PET-OMAD-S (machine-learned potential) gives TiVCu2Ge4 (P4mm, tetragonal) a wavenumber of the lowest-lying optical phonon at the Brillouin zone centre (negative if imaginary) of 95.93 1/cm.
MACE-MPA-0 (machine-learned potential) gives In4O5Te (C2/m, monoclinic) a wavenumber of the lowest-lying optical phonon at the Brillouin zone centre (negative if imaginary) of -45.35 1/cm.
SG4 gives MgBe2SeS2 (Cc, monoclinic) (uniaxial [001] strain of +1.2%) a wavenumber of the lowest-lying optical phonon at the Brillouin zone centre (negative if imaginary) of 85.24 1/cm.
PET-MAD-S 1.6 (machine-learned potential) gives K2MgZrS4 (P2/m) a wavenumber of the lowest-lying optical phonon at the Brillouin zone centre (negative if imaginary) of 88.89 1/cm.